Ni4NbTi4P4 (I4/m) by DFT (r2SCAN) -> ratio of absorption cross-section to particle volume for a small sphere suspended in water at wavelengths of 400 to 700 nm 13 μm²/μm³, ratio of absorption cross-section to particle volume for a small sphere suspended in water at wavelengths of 700 to 1350 nm 5.1 μm²/μm³